| compound | symmetry | system | functional | remark | substitution energy [eV] |
|---|---|---|---|---|---|
| Rb₂ZnGeSe₄ | I4̄2m, No. 121 | aluminum on the zinc site (Al_Zn), 1-in-4 replacement | WC | doubtful: it includes the strain energy of another functional's geometry | -0.24 |
| Pd2Au5Zn | Pbam | Ni substituting for Au (site 3 of 3), 1 in 20 | r2SCAN+rVV10 | doubtful: it includes the strain energy of another functional's geometry | 0.57 |
| Ni2InO4 | I41/amd | Mg substituting for Ni, 1 in 8 | DFT-PBEsol | - | -4.29 |
| WP2 | C2/m | Cd substituting for W, 1 in 12 | DFT-HSE06 | doubtful: it includes the strain energy of another functional's geometry | 3.81 |
| Zr4ZnInC2 | P-6m2 | Au substituting for Zn, 1 in 4 | DFT-r2SCAN | - | -0.76 |
| PdNiGa | P4/nmm, No. 129 | silver on the palladium site (Ag_Pd), 1-in-8 replacement | DFT-PBEsol | - | 0.76 |
| Mg₂C | Fm3̄m, No. 225 | tungsten on the magnesium site (W_Mg), 1-in-32 replacement | DFT-r2SCAN | - | 3.60 |
| CuCoGaO₄ | Imma, No. 74 | rhodium on the cobalt site (Rh_Co), 1-in-4 replacement | DFT-r2SCAN | not the ground state; doubtful | 2.51 |
| Cd₂Hg₂Se₃Te | P1, No. 1 | gallium on the mercury site (Ga_Hg) (next to 2 Se and 2 Te), 1-in-8 replacement | DFT-r2SCAN | - | -0.23 |
| La4PoTe3 | Pm-3m | Bi substituting for Po, 1 in 4 | DFT (LDA) | doubtful | 0.22 |
| wurtzite AlN | P63mc | Bi substituting for Al, 1 in 36 | DFT-HSE06 | doubtful: it includes the strain energy of another functional's geometry | 7.85 |
| D019 Ti3In | P63/mmc | Ga substituting for In, 1 in 6 | DFT-r2SCAN | - | -0.54 |
| AlP | P4₂/mnm, No. 136 | selenium on the phosphorus site (Se_P), 1-in-32 replacement | GAM | doubtful | 0.99 |
| 3R-CuInO₂ | - | platinum on the indium site (Pt_In), 1-in-7 replacement | DFT-PBEsol | - | 3.57 |
| Y3Sc2Al2N7 | C2/m | O substituting for N (next to 3 Al and 3 Y), 1 in 21 | DFT (LDA) | doubtful: it includes the strain energy of another functional's geometry | -3.28 |
| Cr₄VTe₈ | P3̄m1, No. 164 | titanium on the chromium site (Ti_Cr) (8-fold site), 1-in-8 replacement | DFT-HSE06 | - | -1.22 |
| VMoO5 | P4/n | Au substituting for Mo, 1 in 4 | DFT-r2SCAN | doubtful: it includes the strain energy of another functional's geometry | 7.49 |
| HfTaC2 | R-3m | V substituting for Ta, 1 in 7 | DFT-PBEsol | - | 0.95 |
| Nb₃Au | Pm3̄n, No. 223 | indium on the gold site (In_Au), 1-in-8 replacement | r2SCAN+SOC | doubtful: it includes the strain energy of another functional's geometry | 0.37 |
| YPtAuIn | F4̄3m, No. 216 | lithium on the gold site (Li_Au), 1-in-8 replacement | DFT-r2SCAN | - | -0.08 |
| Sr₅As₃ | P6₃/mcm, No. 193 | germanium on the arsenic site (Ge_As), 1-in-12 replacement | DFT (LDA) | doubtful: it includes the strain energy of another functional's geometry | 1.44 |
| rutile SnO2 | P42/mnm | Te substituting for Sn, 1 in 8 | DFT-PBEsol | - | 2.72 |
| AlB2-type HfB₂ | P6/mmm, No. 191 | rhenium on the hafnium site (Re_Hf), 1-in-8 replacement | DFT-PBEsol | - | 3.74 |
| Al₂GeSe | I4̄2d, No. 122 | sulfur on the selenium site (S_Se), 1-in-10 replacement | DFT-PBEsol | - | -0.30 |
| Sc2FeIr5B2 | P4/mbm | C substituting for B, 1 in 8 | DFT-PBEsol | - | 2.39 |
| Y₄InS₂ | P2₁/m, No. 11 | tin on the indium site (Sn_In), 1-in-4 replacement | r2SCAN-L | doubtful: it includes the strain energy of another functional's geometry | -0.50 |
| HfCo₅ | F4̄3m, No. 216 | nickel on the cobalt site (Ni_Co) (16-fold site), 1-in-20 replacement | DFT-PBEsol | - | -0.07 |
| Ba₃NiO₄ | R3̄c, No. 167 | cobalt on the nickel site (Co_Ni), 1-in-4 replacement | DFT-PBEsol | - | -0.09 |
| BeHgS₂ | R3m, No. 160 | gallium on the mercury site (Ga_Hg), 1-in-13 replacement | DFT-PBEsol | doubtful | -0.69 |
| CsSnTe₂S | P1̄, No. 2 | chlorine on the sulfur site (Cl_S), 1-in-6 replacement | DFT (LDA) | doubtful: it includes the strain energy of another functional's geometry | -0.65 |
| TaNbMoP3 | P3m1 | N substituting for P (next to 3 Nb and 3 Ta), 1 in 12 | DFT-PBEsol | - | 1.12 |
| ZnSiO₃ ilmenite | - | bismuth on the zinc site (Bi_Zn), 1-in-8 replacement | PBEsol+D3 | doubtful: it includes the strain energy of another functional's geometry | 5.66 |